- O₄VY (Cmcm), point defect Oᵢ: r2SCAN with HSE06 band edges (1+/2+) level relative to the valence band maximum 0.74 eV, (1+/2+) level's depth below the conduction band minimum 4.13 eV, (0/1+) level relative to the valence band maximum 1.55 eV, (0/1+) level's depth below the conduction band minimum 3.32 eV, (1-/0) level relative to the valence band maximum 2.84 eV, (1-/0) level's depth below the conduction band minimum 2.04 eV
- chalcopyrite AgGaSe2 (I-42d), interstitial Se: DD-RSH-CAM (0/1+) level relative to the valence band maximum 0.47 eV, (0/1+) level's depth below the conduction band minimum 1.39 eV
- wurtzite AlN (P6₃mc), Ca_Al–Li_Al center: r2SCAN (remark: the host may rearrange around Ca_Al–Li_Al(+1)) (0/1+) level relative to the valence band maximum 0.17 eV
- stannite Cu2CdSiTe4 (I-42m), Si vacancy: HSE06 (remark: further charges may be stable) (1-/2+) level relative to the valence band maximum 0.35 eV, (1-/2+) level's depth below the conduction band minimum 0.94 eV, (2-/1-) level relative to the valence band maximum 0.65 eV, (2-/1-) level's depth below the conduction band minimum 0.64 eV, (3-/2-) level relative to the valence band maximum 1.11 eV, (3-/2-) level's depth below the conduction band minimum 0.19 eV
- In3AlO6 (R-3), N on O's site, site 18f at 0.02 0.2 0.4: r2SCAN with HSE06 band edges (1-/0) level relative to the valence band maximum 2.10 eV, (1-/0) level's depth below the conduction band minimum 1.23 eV
- m-O₂Zr, Mg_Zr–Ta_Zr center: PBE0 (2-/1-) level relative to the valence band maximum 5.36 eV
- double perovskite Sr$_{2}$SmSbO$_{6}$, Mg incorporated on the Sm sublattice: r2SCAN with HSE06 band edges (remark: 4f levels left out) (1-/0) level relative to the valence band maximum 1.14 eV, (1-/0) level's depth below the conduction band minimum 4.49 eV
- Ag₄O₄Si (P4₂/n), point defect V_Ag: r2SCAN with HSE06 band edges (remark: further charges may be stable) (1-/0) level relative to the valence band maximum 0.50 eV, (1-/0) level's depth below the conduction band minimum 1.35 eV
- chalcopyrite BCuS₂, point defect P_S: HSE06 (1-/0) level relative to the valence band maximum 0.94 eV, (1-/0) level's depth below the conduction band minimum 1.83 eV
- SiP2O7 (P63/m), interstitial H: HSE06 (1-/1+) level relative to the valence band maximum 4.73 eV, (1-/1+) level's depth below the conduction band minimum 3.45 eV
- O₇₁.₄₃Nb₂₈.₅₇ glass, point defect Cl_O, site-averaged: HSE06 (remark: this method failed its lab check; a learned potential made the glass) (0/1+) level relative to the valence band maximum 3.73 eV, (0/1+) level's depth below the conduction band minimum 0.58 eV, (1-/0) level relative to the valence band maximum 3.80 eV, (1-/0) level's depth below the conduction band minimum 0.52 eV, (1-/1+) level relative to the valence band maximum 3.76 eV, (1-/1+) level's depth below the conduction band minimum 0.55 eV
- AlCuS₄Zn₂ (I-42m), point defect Hᵢ: HSE06 (1-/1+) level relative to the valence band maximum 1.70 eV, (1-/1+) level's depth below the conduction band minimum 1.38 eV
- BeSe₂Zn (I-42d), point defect Hᵢ: HSE06 (1-/1+) level relative to the valence band maximum 1.70 eV, (1-/1+) level's depth below the conduction band minimum 1.91 eV
- HgZn3Te4 (Pmn21), Zn vacancy, site 2a at 0 0.83 0.5: r2SCAN+rVV10 with HSE06 band edges (2-/0) level relative to the valence band maximum 0.40 eV, (2-/0) level's depth below the conduction band minimum 1.25 eV
- Ba3MgTa2O9 (P-3m1), Mg on Ba's site, site 1a at 0 0 0: r2SCAN with HSE06 band edges (0/1+) level relative to the valence band maximum 0.75 eV, (0/1+) level's depth below the conduction band minimum 4.11 eV
- BiCCaFO₄ (Pcca), point defect V_F: r2SCAN with HSE06 band edges (remark: The perfect crystal gains by a distortion that a defect or a carrier set off in another calculation, so it is probably unstable at 0 K, and these numbers are for the undistorted form) (0/1+) level relative to the valence band maximum 4.04 eV, (0/1+) level's depth below the conduction band minimum 0.00 eV